Compound	Space group	Case	Functional	Frequency below which heat is carried in 100 nm grains (50%) [cm-1]	Frequency below which heat is carried in 100 nm grains (90%) [cm-1]
FO2Ru	#52	evaluated at temperature T = 600 K	r2SCAN	68	267
Ba3Fe2O9Pd	#164	evaluated at temperature T = 300 K	r²SCAN+U	78	223
Ga2SeSi	#122	evaluated at temperature T = 300 K	r2SCAN	66	142
palladseite (Pd17Se15)	-	evaluated at temperature T = 600 K	r2SCAN	29	111
Al2F2GeO4	#62	evaluated at temperature T = 600 K	r2SCAN	113	343
Ca2LaNbO6	#146	evaluated at temperature T = 300 K	r2SCAN	58	222
BaLi2Se4Si	#121	evaluated at temperature T = 300 K	r²SCAN+rVV10	51	112
F6GePd	#148	evaluated at temperature T = 300 K	r2SCAN	58	132
zirconium disulfide	#11	evaluated at temperature T = 600 K	r2SCAN	84	246
NdOCl	P4/nmm	at 300 K	r2SCAN	101	410
tetradymite (Bi14S8Te13)	#148	evaluated at temperature T = 300 K	r²SCAN+rVV10	22	51
Br2Cu2O6Sr2Te	#14	evaluated at temperature T = 300 K	r2SCAN	71	269